Formula & Space group & Functional & Depth of the opposite-spin VBM below the overall VBM [eV] & Spin splitting between the conduction band edges [eV] \\
\hline
AgRu3O12 & R3c & DFT (r2SCAN) & 1.56 & 0.17 \\
Mn9Al2Si8O24(OH)8 & P-1 & r²SCAN+U & 0.13 & 0.03 \\
Ca₃YMn₃O₃(BO₃)₄ & Pm & r²SCAN+U & 1.45 & 1.33 \\
C₁₀H₁₄CoN₂O₁₀P₂ & P2₁/c & r²SCAN+rVV10 & 0.77 & 0.22 \\
Cu₄O(PO₄)₂ & Pnma & r²SCAN+U & 0.08 & 0.26 \\
C36H30Br2MnO2P2 & P1 & r²SCAN+rVV10 & 0.97 & 0.02 \\
NaZnCrF₆ & P3̄1c & r²SCAN+U & 1.41 & 0.67 \\
Na4CoTeO6 & P2/c & r²SCAN+U & 0.04 & 0.07 \\
CrVS₄ & P6̄m2 & r²SCAN+rVV10 & 0.42 & 0.13 \\
C₁₂H₁₄CoN₄O₄S₂ & P1̄ & r²SCAN+rVV10 & 0.58 & 0.23 \\
V₆O₇F₅ & P1 & r²SCAN+U & 2.31 & 1.63 \\
BaYCo₄O₇ & Cc & r²SCAN+U & 0.12 & 1.90 \\
MgSc₂VO₆ & P1 & r²SCAN+U & 1.59 & 0.72 \\